DFT results

[DFT (PBEsol)] Pt4MoNb (space group Pmmm, #47): cell volume (6 atoms) = 91.10 Å³